Computed values

| crystal | space group | case | functional | result | observed |
|---|---|---|---|---|---|
| Ca2BiAlO6 | P21/c | - | DFT-r2SCAN | highest polar longitudinal frequency 694 cm-1 | - |
| tetragonal Hf3Pt4Sb4 | #121 | - | DFT-r2SCAN | electrons per atom (filled shells, Sb 5p) 3.6; band centre from the valence band top (filled shells, Sb 5p) -3.30 eV | - |
| trigonal NbTiMoSe6 | #156 | - | r2SCAN+rVV10 | density of states within about 0.2 eV of the Fermi level 0.313 states/eV per atom; spin polarisation near the Fermi level -26.89 % | - |
| cubic zinc oxide (ZnO) | #220 | - | DFT-HSE06 | calculated band gap 2.14 eV | ZnO (hexagonal): band gap = 3.3 eV (298 K, direct, approximate) |
| monoclinic TiPd8Ge2 | #12 | - | DFT-r2SCAN | mean Bader charge (Ti) 1.58 e; mean Bader charge (Pd) -0.32 e; mean Bader charge (Ge) 0.49 e | - |
| HfFePt2 | I4/mmm | - | DFT-r2SCAN | interband ε2 (0.5 eV) 5.3; interband ε2 (0.75 eV) 11; interband ε2 (1 eV) 14; interband ε2 (1.25 eV) 17; interband ε2 (1.5 eV) 27; interband ε2 (2 eV) 26 | - |
| trigonal Au3In2 | #164 | - | DFT-r2SCAN | permittivity at 633 nm (ε1) -17; permittivity at 633 nm (ε2) 19 | - |
| orthorhombic PaCr2B6 | #71 | - | DFT-r2SCAN | interband ε2 (0.5 eV) 46; interband ε2 (0.75 eV) 47; interband ε2 (1 eV) 56; interband ε2 (1.25 eV) 38; interband ε2 (1.5 eV) 28; interband ε2 (2 eV) 23 | - |
| Mg2Rh5InSi2 | P4/mbm | - | DFT-r2SCAN | mean Bader basin volume (Mg) 5.8 Å³; mean Bader basin volume (Rh) 20.9 Å³; mean Bader basin volume (In) 16.0 Å³; mean Bader basin volume (Si) 10.3 Å³ | - |
| tetragonal VRuIr6 | #123 | - | DFT-r2SCAN | field gradient Vzz (V) -0.54 ×10²¹ V/m²; field gradient's asymmetry (V) 0.00; quadrupole coupling size (V) 0.685 MHz; highest NQR line (V) 0.147 MHz; field gradient Vzz (Ru) 1.92 ×10²¹ V/m²; field gradient's asymmetry (Ru) 0.00 | - |
| B20 PdGa | - | based on the r2SCAN crystal structure | RPA | cohesive energy 3.87 eV per atom | - |
| tetragonal Co2RhPd | #123 | - | DFT-r2SCAN | plasma frequency 6.61 eV; rms Fermi velocity 5.46 ×10⁵ m/s; resistivity times mean free path 7.49 ×10⁻¹⁶ Ω m²; lowest plasma frequency 6.12 eV; highest plasma frequency 6.84 eV; resistivity times mean free path along best axis 6.46 ×10⁻¹⁶ Ω m² | - |
| Ti2GaC MAX phase | - | (10-10)-oriented surface | DFT-r2SCAN | work function 3.96 eV | - |
| SrCuSbS3 | P21/m | - | DFT-r2SCAN | quadrupole coupling size (Cu) 8.27 MHz; highest NQR line (Cu) 4.32 MHz; field gradient Vzz (Sb) -5.29 ×10²¹ V/m²; field gradient's asymmetry (Sb) 0.23; quadrupole coupling size (Sb) 69.5 MHz; highest NQR line (Sb) 20.6 MHz | - |
| 4H-aluminum nitride | - | - | r2SCAN shifted to the HSE06 gap | refractive index at long wavelengths 2.00; electronic permittivity 4.01; refractive index at 589 nm 2.04; birefringence at long wavelengths 0.020; birefringence at 589 nm 0.022; Abbe number 43 | AlN (wurtzite, P63mc): refractive index = 2.15 (300 K, infrared); AlN (zinc blende, F-43m): electronic permittivity = 4.2 |
| monoclinic TlCaGeCl5 | #15 | - | r2SCAN+rVV10 | mean Bader basin volume (Tl) 32.0 Å³; mean Bader basin volume (Ca) 13.4 Å³; mean Bader basin volume (Ge) 18.8 Å³; mean Bader basin volume (Cl) 32.7 Å³ | - |
| monoclinic K2PuF7 | #15 | - | r2SCAN+U | energy above hull 4 meV/atom; density 5.08 g/cm³ | - |
| antiperovskite La3InC | - | - | DFT-r2SCAN | absorption of a small sphere in water (400 to 700 nm) 20 μm²/μm³; absorption of a small sphere in water (700 to 1350 nm) 5.5 μm²/μm³ | - |
| monoclinic La5Ag2 | #15 | - | DFT-r2SCAN | plasma frequency 1.92 eV; rms Fermi velocity 2.21 ×10⁵ m/s; resistivity times mean free path 31.9 ×10⁻¹⁶ Ω m²; lowest plasma frequency 1.74 eV; highest plasma frequency 2.15 eV; resistivity times mean free path along best axis 26.3 ×10⁻¹⁶ Ω m² | - |
| orthorhombic GdBiCr2O8 | #44 | - | r2SCAN+U | magnetic moment 0.42 μB/atom | - |
| tetragonal TiVAl6 | #123 | - | DFT-r2SCAN | states at the Fermi level per eV per atom of its element (Ti 3d) 0.80; states at the Fermi level per eV per atom of its element (V 3d) 1.23; states at the Fermi level per eV per atom of its element (Al 3p) 0.15 | - |
| α-cobalt | #194 | - | r2SCAN+SOC | orbital moments (spins along c, Co) 0.083 μB; orbital moments (spins along a, Co) 0.079 μB | - |
| Cr0.062Si0.938Se2 | #14 | configurationally random alloy | DFT-HSE06 | calculated band gap 1.42 eV | - |
| tetragonal YRu2GeSi | #107 | +3% equibiaxial strain in (001) | HSE12+SOC | energy relative to the unstrained cell 30.50 meV/atom; mean in-plane stress, positive in tension 9.369 GPa | - |